Computed values

BiSb3Se2Te4 [R3m] by DFT-LDA => unit-cell volume (hexagonal axes, Z = 3) 897.4 Å³, volume per atom 29.91 Å³